Simulation summary

Task: estimate the r²SCAN result for Ba2YbIrO6 [#225].
Answer: site moments (Yb) 0.84 μB, site moments (Ir) 0.88 μB and site moments (O) 0.14 μB

Q: What does r²SCAN give for InAlN2 [Pna21]?
A: The mean on site force constant (In) is 247 N/m, the mean on site force constant (Al) is 331 N/m and the mean on site force constant (N) is 282 N/m.

Task: estimate the r²SCAN result for Na2PtS2 [#36] (remark: signs depend on the cell's orientation).
Answer: electrons' part of the Pockels coefficient (r51) -2.18 pm/V, electrons' part of the Pockels coefficient (r33) -1.21 pm/V, electrons' part of the Pockels coefficient (r23) -0.06 pm/V, electrons' part of the Pockels coefficient (r13) -1.26 pm/V and electrons' part of the Pockels coefficient (r42) -0.05 pm/V

Q: What does r²SCAN give for orthorhombic RuB2?
A: The energy of formation is -0.3 eV per atom.

Task: estimate the r2SCAN + SOC result for holes in SnB2O3F2 [#157].
Answer: Seebeck coefficient at 600 K (doping 1e+18 per cm³) 743 μV/K, Seebeck coefficient at 600 K (doping 1e+19 per cm³) 545 μV/K, Seebeck coefficient at 600 K (doping 1e+20 per cm³) 349 μV/K and Seebeck coefficient at 600 K (doping 1e+21 per cm³) 174 μV/K

Task: estimate the Meep, on r2SCAN result for Sr2ZnF2 [I4/mmm].
Answer: wire-grid extinction ratio at 365 nm 7.7 dB and wire-grid transmittance at 365 nm 64 %

Task: estimate the r²SCAN result for La3RuGa2 [Pnma].
Answer: mean Bader charge (La) 1.16 e, mean Bader charge (Ru) -1.32 e and mean Bader charge (Ga) -1.08 e

Task: estimate the r²SCAN result for CsRhS2 [#166].
Answer: field gradient Vzz (S) -5.62 ×10²¹ V/m², field gradient's asymmetry (S) 0.00, quadrupole coupling size (S) 9.42 MHz and highest NQR line (S) 4.71 MHz